We ran DFT (r2SCAN) on Sc4CSe [C2/c, no. 15] and found that its nearest neighbours (Sc–C) is 2.27 Å and its nearest neighbours (Sc–Se) is 2.62 Å.
We ran DFT (r2SCAN) on Ta3Rh5 [Cmmm, no. 65] and found that its nearest neighbours (Ta–Rh) is 2.64 Å.
When LaPtGe3 [P2/m] is calculated with DFT (r2SCAN), the nearest neighbours (Ge–Ge) is 2.45 Å, the nearest neighbours (Pt–Ge) is 2.46 Å and the nearest neighbours (La–Ge) is 3.18 Å.
When MgPdZn6 [C2/m] is calculated with DFT (r2SCAN), the nearest neighbours (Zn–Zn) is 2.51 Å, the nearest neighbours (Pd–Zn) is 2.65 Å and the nearest neighbours (Mg–Zn) is 2.75 Å.
When LiTl2Cr3F12 [C2, no. 5] is calculated with r2SCAN+U, the nearest neighbours (Cr–F) is 1.85 Å, the nearest neighbours (Li–F) is 1.93 Å and the nearest neighbours (Tl–F) is 2.58 Å.
When Ba2LuTcO6 [Fm-3m, no. 225] is calculated with DFT (r2SCAN), the nearest neighbours (Tc–O) is 1.97 Å, the nearest neighbours (Lu–O) is 2.18 Å and the nearest neighbours (Ba–O) is 2.94 Å.
When lanthanum orthophosphate (LaPO4) [I4_1/a, no. 88] is calculated with DFT (r2SCAN), the nearest neighbours (P–O) is 1.54 Å and the nearest neighbours (La–O) is 2.53 Å.
We ran DFT (r2SCAN) on SrMg3In [P2_1/m, no. 11] and found that its nearest neighbours (Mg–In) is 2.92 Å and its nearest neighbours (Sr–In) is 3.42 Å.
When Y3Ir2AgIn3 [P-62m, no. 189] is calculated with DFT (r2SCAN), the nearest neighbours (Ag–In) is 2.81 Å, the nearest neighbours (Ir–In) is 2.84 Å and the nearest neighbours (Y–Ir) is 3.01 Å.
We ran r2SCAN+rVV10 on C6H4N2O [P21/c] and found that its nearest neighbours (C–H) is 1.08 Å, its nearest neighbours (C–N) is 1.16 Å, its nearest neighbours (O–N) is 1.28 Å and its nearest neighbours (C–C) is 1.37 Å.
When YMgSn [I4/mmm, no. 139] is calculated with DFT (r2SCAN), the nearest neighbours (Mg–Sn) is 3.08 Å and the nearest neighbours (Y–Sn) is 3.15 Å.
When C12H8CdN2O5 [P-1, no. 2] is calculated with r2SCAN+rVV10, the nearest neighbours (H–O) is 0.97 Å, the nearest neighbours (H–C) is 1.08 Å, the nearest neighbours (C–O) is 1.24 Å, the nearest neighbours (N–C) is 1.33 Å, the nearest neighbours (C–C) is 1.38 Å and the nearest neighbours (Cd–O) is 2.25 Å.
When Ni3Sn2As2 [R-3m, no. 166] is calculated with DFT (r2SCAN), the nearest neighbours (Ni–As) is 2.32 Å and the nearest neighbours (Ni–Sn) is 2.65 Å.
When RbTlF4 [Pbcm] is calculated with DFT (r2SCAN), the nearest neighbours (Tl–F) is 2.06 Å and the nearest neighbours (Rb–F) is 2.81 Å.
When Ca2MgBr6 [C2/m, no. 12] is calculated with r2SCAN+rVV10, the nearest neighbours (Mg–Br) is 2.67 Å and the nearest neighbours (Ca–Br) is 2.87 Å.
When SrAgF6 [P-1, no. 2] is calculated with DFT (r2SCAN), the nearest neighbours (Ag–F) is 1.92 Å and the nearest neighbours (Sr–F) is 2.59 Å.
We ran DFT (r2SCAN) on Hf2CoAs2 [P6_3/mmc, no. 194] and found that its nearest neighbours (Co–As) is 2.30 Å and its nearest neighbours (Hf–As) is 2.71 Å.
We ran DFT (r2SCAN) on Mg2ZrPt [F-43m, no. 216] and found that its nearest neighbours (Mg–Mg) is 2.86 Å and its nearest neighbours (Zr–Pt) is 2.86 Å.
When Ba3CaRh2O9 [C2/c, no. 15] is calculated with DFT (r2SCAN), the nearest neighbours (Rh–O) is 1.90 Å, the nearest neighbours (Ca–O) is 2.23 Å and the nearest neighbours (Ba–O) is 2.80 Å.
We ran DFT (r2SCAN) on LaNbGa [P4/nmm, no. 129] and found that its nearest neighbours (Nb–Ga) is 2.80 Å and its nearest neighbours (La–Ga) is 3.08 Å.
When Th6Mn23 [Fm-3m] is calculated with DFT (r2SCAN), the nearest neighbours (Mn–Mn) is 2.64 Å and the nearest neighbours (Th–Mn) is 3.18 Å.
We ran DFT (r2SCAN) on Rb2Rh(CO3)2 [C2/m] and found that its nearest neighbours (C–O) is 1.25 Å, its nearest neighbours (Rh–O) is 2.04 Å and its nearest neighbours (Rb–O) is 2.85 Å.
When Zr2Mn2In [Cmmm] is calculated with DFT (r2SCAN), the nearest neighbours (Mn–Mn) is 2.66 Å, the nearest neighbours (Mn–In) is 2.82 Å and the nearest neighbours (Zr–Mn) is 2.92 Å.
We ran r2SCAN+rVV10 on Cs2ZrI6 [Fm-3m] and found that its nearest neighbours (Zr–I) is 2.86 Å and its nearest neighbours (Cs–I) is 4.10 Å.
When antiperovskite Ba3SnO [Pm-3m, no. 221] is calculated with r2SCAN+rVV10, the nearest neighbours (Ba–O) is 2.72 Å and the nearest neighbours (Ba–Sn) is 3.84 Å.
We ran DFT (r2SCAN) on TiPt2Zn2Ga [Pmc2_1, no. 26] and found that its nearest neighbours (Pt–Ga) is 2.54 Å, its nearest neighbours (Pt–Zn) is 2.55 Å, its nearest neighbours (Ti–Pt) is 2.62 Å and its nearest neighbours (Zn–Zn) is 2.72 Å.
We ran DFT (r2SCAN) on Mg2Ga7 [P-31m] and found that its nearest neighbours (Ga–Ga) is 2.65 Å and its nearest neighbours (Mg–Ga) is 2.84 Å.
When Sr11Ca [P4/mmm] is calculated with DFT (r2SCAN), the nearest neighbours (Sr–Ca) is 4.21 Å and the nearest neighbours (Sr–Sr) is 4.21 Å.
When RbTl2SmBr6 [R3] is calculated with r2SCAN+rVV10, the nearest neighbours (Sm–Br) is 2.84 Å, the nearest neighbours (Tl–Br) is 3.25 Å and the nearest neighbours (Rb–Br) is 3.29 Å.
When Cu2Br3Cl [C2/m, no. 12] is calculated with r2SCAN+U+rVV10, the nearest neighbours (Cu–Cl) is 2.31 Å and the nearest neighbours (Cu–Br) is 2.41 Å.
When BaZn2Sn2O7 [I4/mmm] is calculated with DFT (r2SCAN), the nearest neighbours (Sn–O) is 2.02 Å, the nearest neighbours (Zn–O) is 2.09 Å and the nearest neighbours (Ba–O) is 2.94 Å.
When Zr2NbRu3 [Cmmm] is calculated with DFT (r2SCAN), the nearest neighbours (Nb–Ru) is 2.74 Å and the nearest neighbours (Zr–Ru) is 2.77 Å.